First-principles data

| compound | space group | functional | result |
|---|---|---|---|
| monoclinic Na₂ScInSe₄ | P2/m | r2SCAN | hole eff. mass (b direction) 0.36 m0; hole effective mass mh* at 3° from [100] 1.9 m0; hole effective mass mh* at 3° from the (001) normal 4.5 m0 |
| monoclinic Li₂CoSnO₄ | C2 | r2SCAN+U | energy offset ΔE to the next same-spin valence band 0.09 eV |